First-principles data

Y<sub>2</sub>Ge<sub>3</sub> [Immm]; r2SCAN; magnetic moment per formula unit 0.00 μB
Y<sub>2</sub>RuGa<sub>4</sub>Si<sub>2</sub> [I4/mmm]; r2SCAN; net magnetic moment 0.00 μB per formula unit
Ti<sub>3</sub>FeCoIr [I4/mmm]; PBEsol (remark: another spin order may be lower); magnetic moment 1.58 μB/formula unit
Ba<sub>3</sub>SnS [Cmcm]; r2SCAN; net magnetic moment per formula unit 0.00 μB